Crystal & Symmetry & Method & Result \\
\hline
Fe$_3$Ag & Pm$\bar{3}$m, no. 221 & MACE-MPA-0 (machine-learned potential) & bulk modulus B 154 GPa \\
β-Li3N & P63/mmc & HSE06 & computed direct band gap 3.34 eV \\